{"formula": "NiPS3 (nickel phosphorus trisulfide)", "sg": "C2/m, monoclinic", "xc": "HSE06+D3", "remark": "D3 may have made this false", "volume of the unit cell [Å³]": 356.6, "number of atoms in the cell": 20}